Simulation summary

When Pb2Ti3O8 [C2/m, no. 12] (+1.5% biaxial strain in (010), no Poisson relaxation) is calculated with r²SCAN, the calculated VBM–CBM gap is 2.1 eV. When CaC2 [I4/mmm, no. 139] (+4.5% biaxial strain parallel to (001)) is calculated with GW (G0W0 from LDA), the calculated VBM–CBM gap is 3.6 eV. In experiments on NaSn0.5Mn0.5S2 (alloy, trigonal, R-3m), the band gap is 0.7 eV. We ran HSE06 on Na2MnSnS4 [P2/m, no. 10] and found that its calculated VBM–CBM gap is 0.6 eV. We ran r²SCAN on Ca4Mg4Fe3H22 [P-43m] and found that its calculated VBM–CBM gap is 2.0 eV. We ran r²SCAN on La2MgCu3 [P-3m1, no. 164] and found that its calculated VBM–CBM gap is 0.0 eV. Experiment gives SrO (Fm-3m) a band gap of 6.0 eV. We ran sX-LDA on rock-salt SrO [Fm-3m] (remark: doubtful: the cell isn't fully relaxed) and found that its calculated VBM–CBM gap is 4.5 eV. When SrCaNBr [P-3m1, no. 164] is calculated with PBE0, the calculated VBM–CBM gap is 3.8 eV. When In4GeSb2Te [I-42m, no. 121] is calculated with GW (G0W0 from HSE06), the calculated VBM–CBM gap is 0.4 eV.